First-principles data

* Hg4S3Te in Cm: Stillinger-Weber (force field) unit cell volume 431.9 Å³, number of formula units Z 2
* orthorhombic C4H6O2 in Fdd2, No. 43: PET-OMAD-S+D3(BJ) (machine-learned potential) unit cell volume (Z = 8) 832.3 Å³
* monoclinic Fe3Te4 in C2/m, No. 12: r²SCAN unit cell volume 351.4 Å³, number of formula units Z 2
* trigonal Zn4Se3Te in P3m1, No. 156: r2SCAN+D3(BJ)-ATM unit cell volume 191.1 Å³, number of formula units Z 1
* hexagonal HgBaO2 in P63/mmc, No. 194: r2SCAN+D3(BJ)-ATM unit cell volume (8 atoms) 188.7 Å³
* ScHf2Ge4VSe12 in P3: r2SCAN+rVV10 unit cell volume 486.4 Å³, number of atoms in the cell 20
* hexagonal U2N3: r²SCAN unit cell volume (5 atoms) 68.60 Å³, volume per atom 13.72 Å³
* LuRh2PtB in P4/mmm: SCAN unit cell volume (Z = 1) 71.63 Å³, volume per atom 14.33 Å³
* cubic Tl7Er in Fm-3m, No. 225: r2SCAN+rVV10 unit cell volume (32 atoms) 869.1 Å³, volume per atom 27.16 Å³
* monoclinic CdNi4Sb in C2/m, No. 12: SOGGA unit cell volume 157.2 Å³, number of formula units Z 2, volume per atom 13.10 Å³
* rhombohedral Ga3In5P4As4 in R3m, No. 160: PET-MAD-S 1.6 (machine-learned potential) unit cell volume (hexagonal axes) 1199 Å³, number of formula units Z 3, volume per atom 24.99 Å³
* trigonal Zn2CdMgTe4 in P3m1, No. 156: WC unit cell volume 251.5 Å³, number of formula units Z 1
* tetragonal RuTaBa2O6 in P4/mmm, No. 123: GGA-PBEsol unit cell volume (10 atoms) 131.6 Å³
* rhombohedral GeSb2S4 in R-3m, No. 166: rVV10 unit cell volume (hexagonal axes) 490.8 Å³, number of formula units Z 3
* orthorhombic GaAlAu4Ba2Ge2 in C222, No. 21: r²SCAN unit cell volume 462.6 Å³, number of formula units Z 2, volume per atom 23.13 Å³
* monoclinic VCrLi2O4 in C2/m, No. 12: r2SCAN+U unit cell volume (16 atoms) 141.4 Å³, volume per atom 8.840 Å³
* orthorhombic ordered PtSi0.5Ge0.5 in Pmc21, No. 26: PET-OMAD-S (machine-learned potential) unit cell volume 124.1 Å³, number of atoms in the cell 8, volume per atom 15.52 Å³
* trigonal YLaO3 in P3m1, No. 156: LDA unit cell volume (Z = 1) 71.75 Å³, volume per atom 14.35 Å³
* hexagonal AgPdSr in P-6m2, No. 187: r²SCAN unit cell volume 74.63 Å³, number of atoms in the cell 3
* bixbyite In2O3 in Ia-3: revPBE unit cell volume (80 atoms) 1132 Å³
* tetragonal Ag2RbCsS2 in P4mm, No. 99: HSE unit cell volume 164.6 Å³, number of formula units Z 1
* tetragonal YLaBa8Se10 in P4, No. 75: GGA-PBEsol unit cell volume (Z = 1) 653.7 Å³
* tetragonal Ni2Mn2GeSe in P-4m2, No. 115: r²SCAN unit cell volume 89.64 Å³, number of formula units Z 1
* ordered Hf0.5Zr0.5O2 in P21, No. 4: MACE-MPA-0 (machine-learned potential) unit cell volume 144.5 Å³, number of atoms in the cell 12